According to DFT (PBE), Bi2CdS4 [Fd-3m] has a unit cell volume of 1544 Å³ and a number of atoms in the cell of 56.
According to r2SCAN+D4, fluorite-type Ga₂Au has a unit cell volume of 223.8 Å³ and a number of atoms in the cell of 12.
According to r2SCAN+rVV10, Rb2BiSbTe4 [R-3m] has a unit cell volume (hexagonal axes, Z = 3) of 901.2 Å³.
At the r2SCAN+D3(BJ) level, BaPtTeO6 [P312] shows a unit-cell volume of 138.1 Å³, a number of atoms in the cell of 9 and a volume per atom of 15.35 Å³.
At the SCAN+rVV10 level, the lanthanum manganese palladium phosphide La₂MnPd₃P₄ [P-4m2] (remark: not the ground state) shows a cell volume of 178.1 Å³, a number of atoms in the cell of 10 and a volume per atom of 17.81 Å³.
According to DFT (r2SCAN), Zr₈O₃N [C2/m] has a unit-cell volume (Z = 2) of 388.1 Å³.
According to DFT (r2SCAN), LaNi2Cu [R-3m] has a conventional cell volume (hexagonal axes, 36 atoms) of 558.7 Å³ and a volume per atom of 15.52 Å³.
At the DFT (r2SCAN) level, the La-Ni-Ga compound La₂NiGa [P2₁/m] shows a volume of the conventional unit cell of 200.1 Å³, a number of atoms in the cell of 8 and a volume per atom of 25.01 Å³.
At the DFT (r2SCAN) level, CeMn2Si2 [I4/mmm] shows a cell volume V (Z = 2) of 178.1 Å³ and a volume per atom of 17.81 Å³.
According to MACE-MPA-0 (machine-learned potential), ThCs₂Br₂Cl₃I [Fmm2] has a unit-cell volume of 1567 Å³, a number of atoms in the cell of 36 and a volume per atom of 43.52 Å³.
At the DFT (PBEsol) level, L11 CuNi shows a unit cell volume (hexagonal axes) of 64.48 Å³, a number of formula units Z of 3 and a volume per atom of 10.75 Å³.
According to hybrid DFT (HSE06), the magnesium lead tin selenide Mg₂PbSnSe₄ [P2/m] has a volume of the conventional unit cell (8 atoms) of 195.3 Å³ and a volume per atom of 24.41 Å³.
At the DFT (LDA) level, B1 LiCl shows a volume of the conventional unit cell of 122.4 Å³, a number of formula units Z of 4 and a volume per atom of 15.29 Å³.
At the vdW-DF-cx level, the scandium indium sulfide ScInS₃ [R3m] shows a cell volume V (hexagonal axes) of 343.2 Å³ and a number of atoms in the cell of 15.
According to DFT (PBE), Ge₂ScBiSeTe₄ [Cm] has a cell volume V of 565.6 Å³, a number of formula units Z of 2 and a volume per atom of 31.42 Å³.
According to DFT (r2SCAN), the Sr-Ir-Al compound SrIr₂Al₅ [Immm] has a unit cell volume of 304.2 Å³ and a number of atoms in the cell of 16.
According to DFT (r2SCAN), TaAlAgLaO₆ [P4/nmm] has a volume of the conventional unit cell (20 atoms) of 231.4 Å³.
According to MACE-MPA-0+D3(BJ) (machine-learned potential), cubic Ag₂O has a unit cell volume (6 atoms) of 108.4 Å³.
According to DFT (PBEsol), the tin tantalum sulfide Sn₃TaS₈ [P-3m1] has a unit-cell volume of 275.3 Å³, a number of formula units Z of 1 and a volume per atom of 22.94 Å³.
At the DFT (PBEsol) level, the cesium sodium yttrium chloride Cs₂NaYCl₆ [Fm-3m] shows a cell volume V (Z = 4) of 1210 Å³ and a volume per atom of 30.25 Å³.
At the DFT (r2SCAN) level, the niobium oxide Nb₂O₅ [I-4m2] shows a volume of the unit cell of 389.8 Å³ and a number of atoms in the cell of 28.
At the optPBE-vdW level, the barium palladium selenide BaPdSe₂ [Cmcm] shows a unit cell volume (16 atoms) of 467.1 Å³ and a volume per atom of 29.19 Å³.
According to SevenNet-l3i5+D3(BJ) (machine-learned potential), HO [P4₁2₁2] has a unit cell volume (Z = 8) of 122.9 Å³ and a volume per atom of 7.680 Å³.
According to SOGGA11, β-CuRbC₂ (remark: doubtful: it relaxed to a cell whose proportions differ from the given one's by over 8%) has a unit cell volume of 124.7 Å³ and a number of formula units Z of 1.
According to hybrid DFT (HSE06), VAg₂Cs₄PS₈ [P-1] has a volume of the conventional unit cell (Z = 2) of 1056 Å³ and a volume per atom of 33.00 Å³.
At the DFT (PBEsol) level, ordered NbMo₃.₅W₂.₅ [Pm] shows a volume of the conventional unit cell (14 atoms) of 220.2 Å³.
At the vdW-DF-cx level, NaSeO₂F [P2₁/m] shows a cell volume (Z = 2) of 156.9 Å³ and a volume per atom of 15.69 Å³.
According to DFT (PBE), the cesium niobium oxide Cs₃NbO₈ [I-42m] has a cell volume V (24 atoms) of 482.0 Å³ and a volume per atom of 20.08 Å³.
According to DFT (r2SCAN), FrKCl₂O₈ [R-3m] has a cell volume V (hexagonal axes, Z = 3) of 638.3 Å³.
According to DFT (r2SCAN), ZnCuY₂P₂O₂ [P-4m2] has a volume of the conventional unit cell of 126.9 Å³, a number of atoms in the cell of 8 and a volume per atom of 15.86 Å³.
At the DFT (PBEsol) level, Al2NAs [Pmn21] shows a unit cell volume of 122.1 Å³ and a number of atoms in the cell of 8.
At the hybrid DFT (HSE06) level, hexagonal close-packed Lu shows a unit cell volume (2 atoms) of 61.16 Å³.